Computed values

rock-salt GeC [Fm-3m] was studied in GFN1-xTB (tight binding), where its volume of the conventional unit cell equals 85.00 Å³ and its number of atoms in the cell equals 8. Within GGA-PBEsol, CsCl-type TiRu is found to have a unit cell volume (2 atoms) of 28.24 Å³. Within r2SCAN+U, AgFeO2 [I-42d] is found to have a unit cell volume (16 atoms) of 221.9 Å³ and a volume per atom of 13.87 Å³. Within MS1, Tl2BiSbO8 [Immm] is found to have a unit-cell volume of 337.9 Å³ and a number of formula units Z of 2.